In2Mg2Co in P4/mmm, #123
functional: mBEEF
formation energy: 0.1 eV per atom

PtNi6Co5 in Cmmm, #65
functional: r2SCAN meta-GGA
formation energy: 0.0 eV per atom